orthorhombic silver gallium sulfide, gallium vacancy (V_Ga) by r2SCAN with HSE06 band edges (remark: further charges may be stable) → ε(2-/3-) − Ev 1.75 eV, Ec − ε(2-/3-) 0.63 eV
Cu2CdGeSe2S2 (Fmm2), antimony substitutional on germanium (Sb_Ge) by r2SCAN with HSE06 band edges → ε(+/0) − Ev 0.82 eV, donor ionization energy (+/0) 0.40 eV, acceptor ionization energy (0/-) 1.17 eV, Ec − ε(0/-) 0.05 eV
SrCuScS3 (Cmcm), lithium substitutional on strontium (Li_Sr) by HSE06 → acceptor ionization energy (0/-) 0.03 eV, Ec − ε(0/-) 1.86 eV
ordered InAs0.5P0.5 (P-4m2), carbon substitutional on phosphorus (C_P) by r2SCAN+rVV10 with HSE06 band edges → acceptor ionization energy (0/-) 0.02 eV, Ec − ε(0/-) 0.86 eV
Lu2ZrO5 (Cmcm), interstitial Zr by DD-RSH-CAM → ε(3+/2+) − Ev 5.35 eV, Ec − ε(3+/2+) 2.01 eV, ε(2+/+) − Ev 5.45 eV, Ec − ε(2+/+) 1.91 eV
chalcopyrite cadmium tin arsenide (I-42d), tin on the cadmium site (Sn_Cd) by r2SCAN+rVV10 with HSE06 band edges (remark: further charges may be stable) → ε(2+/+) − Ev 0.26 eV, Ec − ε(2+/+) 0.01 eV, ε(+/0) − Ev 0.27 eV, donor ionization energy (+/0) 0.00 eV
amorphous SiN1.333, iron substitutional on silicon (Fe_Si), site average by HSE06 (remark: this method failed its lab check in oxides; a learned potential made the glass; the carrier often lies away from the defect) → acceptor ionization energy (0/-) 0.73 eV, Ec − ε(0/-) 3.48 eV, ε(2-/3-) − Ev 3.77 eV, Ec − ε(2-/3-) 0.44 eV
RbBiCr4O14 (P21/c), rubidium on the bismuth site (Rb_Bi) by HSE06 (remark: further charges may be stable) → ε(0/2-) − Ev 1.33 eV, Ec − ε(0/2-) 2.09 eV
AgMg2InSe4 (I-42m), aluminum substitutional on magnesium (Al_Mg) by r2SCAN+rVV10 with HSE06 band edges → ε(+/0) − Ev 2.18 eV, donor ionization energy (+/0) 0.04 eV
sulvanite-type copper tantalum sulfide, titanium substitutional on tantalum (Ti_Ta) by HSE06 → acceptor ionization energy (0/-) 0.52 eV, Ec − ε(0/-) 2.40 eV
Cd2SeS (P-4m2), S on Cd's site by HSE06 → ε(2+/+) − Ev 0.13 eV, Ec − ε(2+/+) 1.63 eV, ε(+/0) − Ev 0.49 eV, donor ionization energy (+/0) 1.27 eV, acceptor ionization energy (0/-) 1.57 eV, Ec − ε(0/-) 0.19 eV
Cu2HgIn2S5 (Cm), Hg on In's site, site 2a at 0.79 0 0.81 by HSE06 → acceptor ionization energy (0/-) 0.03 eV, Ec − ε(0/-) 0.72 eV
La2OSeF2 (R-3m), oxygen vacancy (V_O) by r2SCAN with HSE06 band edges (remark: further charges may be stable) → ε(2+/+) − Ev 2.02 eV, Ec − ε(2+/+) 1.75 eV, ε(+/0) − Ev 3.00 eV, donor ionization energy (+/0) 0.76 eV, acceptor ionization energy (0/-) 3.04 eV, Ec − ε(0/-) 0.72 eV
CuAu-I ordered InGaAs2 (P-4m2), S on As's site next to a vacancy of As, an ordered alloy by HSE06 → ε(2+/0) − Ev 0.59 eV, Ec − ε(2+/0) 0.04 eV
Ag2MgGeO4 (I-4), Mg vacancy by r2SCAN with HSE06 band edges → ε(-/2-) − Ev 1.68 eV, Ec − ε(-/2-) 0.30 eV
wurtzite zinc oxide (P63mc), fluorine–nitrogen defect pair (F_O–N_O) by r²SCAN → ε(+/0) − Ev 0.25 eV
zinc-blende GaAs (F-43m), C on As's site next to Cu on Ga's site by HSE06 → ε(-/2-) − Ev 0.35 eV, Ec − ε(-/2-) 1.00 eV, ε(2-/3-) − Ev 0.81 eV, Ec − ε(2-/3-) 0.54 eV
ZnRhF5 (C2/c), fluorine vacancy (V_F), 4e (0, 0.12, 0.25) by DD-RSH-CAM → ε(+/0) − Ev 0.13 eV, donor ionization energy (+/0) 6.51 eV, acceptor ionization energy (0/-) 3.91 eV, Ec − ε(0/-) 2.73 eV
coesite (silica) (C2/c), fluorine substitutional on oxygen (F_O), 8f lattice site located at 0.21, 0.46, 0.98 by HSE06 → ε(+/0) − Ev 5.35 eV, donor ionization energy (+/0) 2.36 eV, acceptor ionization energy (0/-) 5.44 eV, Ec − ε(0/-) 2.27 eV
CdZn4Te4S (Imm2), indium substitutional on cadmium (In_Cd) by HSE06 → ε(+/0) − Ev 1.67 eV, donor ionization energy (+/0) 0.34 eV, acceptor ionization energy (0/-) 1.68 eV, Ec − ε(0/-) 0.33 eV
Be2SnGeP4 (I-4), Sn vacancy by HSE06 → ε(2+/+) − Ev 0.06 eV, Ec − ε(2+/+) 1.57 eV, ε(+/0) − Ev 0.52 eV, donor ionization energy (+/0) 1.11 eV
pre-perovskite lead titanate (I4/m), interstitial titanium (Ti_i) by HSE06 (remark: further charges may be stable) → ε(3+/2+) − Ev 2.17 eV, Ec − ε(3+/2+) 1.34 eV, ε(2+/+) − Ev 3.03 eV, Ec − ε(2+/+) 0.48 eV
BaGa2As2 (P21/c), tellurium substitutional on arsenic (Te_As), 4e (0.24, 0.68, 0.05) by r2SCAN+rVV10 with HSE06 band edges (remark: further charges may be stable) → ε(+/-) − Ev 1.51 eV, Ec − ε(+/-) 0.22 eV
moskvinite KNa2YSi6O15, aluminum substitutional on silicon (Al_Si), crystallographic position 16j, x/a = 0.17, y/b = 0.15, z/c = 0.47 by r2SCAN with HSE06 band edges → acceptor ionization energy (0/-) 1.55 eV, Ec − ε(0/-) 5.16 eV